Simulation summary

compound	space group	theory	result
MgAg3Ga3	R-3m	PBEsol	cell volume V (hexagonal axes, 42 atoms) 774.7 Å³; volume per atom 18.45 Å³
RhAgPtAl5	P3m1	PBEsol	cell volume (Z = 1) 125.6 Å³; volume per atom 15.69 Å³